Calculated properties

We ran r²SCAN+rVV10 on LiIn4P3Te2 (I-4m2) and found that its formation energy per atom is -0.49 eV atom⁻¹.